Calculated properties

[DFT (PBEsol)] VCu [#51]: cell volume (Z = 2) = 48.14 Å³
[DFT (r2SCAN)] FeAs2 [#58]: cell volume = 89.90 Å³, number of atoms in the cell = 6